crystal, space group, functional, remark, electronic contribution to the electro-optic coefficient r12 [pm/V], electronic contribution to the electro-optic coefficient r32 [pm/V], electronic contribution to the electro-optic coefficient r43 [pm/V], electronic contribution to the electro-optic coefficient r61 [pm/V], electronic contribution to the electro-optic coefficient r63 [pm/V], electronic contribution to the electro-optic coefficient r22 [pm/V]
monoclinic CuGa₅S₈, C2, r²SCAN, signs depend on the cell's orientation, -1.69, 1.67, 1.65, -1.70, -0.54, -0.55